Computed values

## orthorhombic TiRhPtAu [Pmmm]
MS-B86bl results
formation energy: -0.71 eV atom⁻¹

## orthorhombic La$_2$AgZn [Pmm2]
r2SCAN results
formation energy: -0.29 eV atom⁻¹